DFT results

Calculations on Pa3Ru3Ga8 (Immm) with DFT (r2SCAN) (remark: the magnetic order is undecided) yield a total spin moment of 1.14 μB per formula unit.

With optB86b-vdW, we obtain for CrI3 (R-3) a M_tot per f.u. of 3.0 μ_B.

Calculations on FeCo4Al3 (P4/mmm) with DFT (r2SCAN) (remark: the magnetic order is undecided) yield a net moment of 5.45 μB/formula unit.

Calculations on Cu4Fe3Ni (P-4m2) with optB88-vdW (remark: another spin order may be lower) yield a total magnetic moment of 8.14 μB/formula unit.

With DFT (PBEsol), we obtain for MoMnPt4Al2 (P4mm) a magnetic moment per formula unit of 0.00 μB.

With DFT (r2SCAN), we obtain for Ti2Ta5Mn (Pn-3m) a net moment of 0.00 μB/formula unit.

With DFT (PBEsol), we obtain for MnRu (Pm-3m) a net moment of 3.03 μB/formula unit.

Calculations on TbP (Fm-3m) with DFT (PBE) (remark: 4f moments left out) yield a net magnetic moment of 0.00 μB/formula unit.

Calculations on BaSrPbMn2Al9O20 (P1) with r²SCAN+U yield a M_tot per f.u. of 0.00 μ_B.

Calculations on Hf6NTe2 (P21) with DFT (r2SCAN) (remark: the magnetic order is undecided) yield a net magnetic moment of 0.47 μB/formula unit.

Calculations on CsICl2 (R-3m) with r²SCAN+rVV10 yield a M_tot of 0.00 μB per formula unit.

With r²SCAN+D4, we obtain for YSbTe2 (P4/mmm) a total magnetic moment of 0.00 μB/formula unit.